DFT results

HSE06 with spin-orbit coupling where it matters, at 300 K run on BaGeN2 in Cmce, orthorhombic, carriers: electrons finished: density-of-states mass of the electrons in HSE06 = 0.35 mₑ